PtMgLa [P-62m, no. 189]; r2SCAN; cell volume 211.8 Å³; number of atoms in the cell 9
Al5PN2Sb2 [Imm2, no. 44]; r2SCAN; cell volume (20 atoms) 363.0 Å³; volume per atom 18.15 Å³
cubic perovskite strontium hafnium sulfide; MACE-MPA-0 (machine-learned potential); unit-cell volume (5 atoms) 122.4 Å³
trirubidium phosphide [P63/m, no. 176]; r2SCAN; unit-cell volume 381.1 Å³; number of formula units Z 2
HfSnSe4 [Cmmm]; PBEsol; conventional cell volume 315.2 Å³; number of formula units Z 2
Ni2PdCuIn8 [P422]; optPBE-vdW; unit cell volume (12 atoms) 243.2 Å³
AgPt2IrO6 [R3, no. 146]; r2SCAN; volume of the conventional unit cell (hexagonal axes) 353.0 Å³; number of formula units Z 3
SrCdLi2H6 [P4/mmm, no. 123]; PBE; cell volume V 99.96 Å³; number of formula units Z 1
NiLa3 [Pnma, no. 62]; r2SCAN+rVV10; unit cell volume (16 atoms) 470.9 Å³
Ga5P2NAs2 [Pm]; PBE; unit cell volume 399.1 Å³; number of formula units Z 2
Fe3CoN4 [Pc, no. 7]; PBEsol; volume of the conventional unit cell 146.0 Å³; number of formula units Z 2
B4N2PAs [P3m1, no. 156]; LDA; volume of the unit cell (8 atoms) 71.82 Å³
Au6CuSb [P4/mmm, no. 123]; r2SCAN; cell volume V 143.1 Å³; number of atoms in the cell 8
MgBa2B6O12 [R-3, no. 148]; PBE; cell volume (hexagonal axes, Z = 3) 755.9 Å³
Li2MgF4 [C2/m]; rev-vdW-DF2; unit cell volume (Z = 2) 158.2 Å³
AuCu2Rb2Br6 [C2/m, no. 12]; r2SCAN+rVV10; unit cell volume (22 atoms) 660.0 Å³; volume per atom 30.00 Å³
TcZnCu2O6 [P-1, no. 2]; r2SCAN+rVV10; unit cell volume (Z = 2) 223.4 Å³
In2Ni6N [Fm-3m, no. 225]; r2SCAN; cell volume (Z = 4) 428.7 Å³
GaFeMn2N [P4/mmm, no. 123]; rMS-RPBEl; unit cell volume (5 atoms) 58.72 Å³
Rh3Y7 [P63mc, no. 186]; r2SCAN; volume of the unit cell (Z = 2) 520.0 Å³
h-boron nitride [P63/mmc, no. 194]; LDA; volume of the conventional unit cell 34.18 Å³; number of atoms in the cell 4
cubic BZO; r2SCAN+D3(BJ)-ATM; volume of the unit cell (5 atoms) 73.91 Å³
Ca7H12F2 [C2/m, no. 12]; r2SCAN; conventional cell volume (42 atoms) 556.5 Å³; volume per atom 13.25 Å³
AlAu2Pt [I4/mcm, no. 140]; MACE-MPA-0 (machine-learned potential); conventional cell volume 261.6 Å³; number of atoms in the cell 16
RuIr [Pm-3m]; TPSS; cell volume V 29.22 Å³; number of atoms in the cell 2
MgHg3ZnTe5 [R3m]; LDA; conventional cell volume (hexagonal axes, 30 atoms) 972.7 Å³
LuHfN [P-6m2]; SevenNet-l3i5 (machine-learned potential); unit cell volume 101.6 Å³; number of formula units Z 2
MgP2 [I4122, no. 98]; HSEsol; unit cell volume 252.0 Å³; number of atoms in the cell 12
tellurite (tellurium(IV) oxide); HSE06+D3; unit cell volume (24 atoms) 359.8 Å³
chalcopyrite zinc silicon diphosphide; HSE06+D3; volume of the unit cell 294.6 Å³; number of atoms in the cell 16; volume per atom 18.41 Å³
double perovskite barium manganese tungstate; r2SCAN+U; cell volume V 556.0 Å³; number of atoms in the cell 40
InZr2N [R-3m, no. 166]; rVV10; volume of the unit cell (hexagonal axes) 215.4 Å³; number of formula units Z 3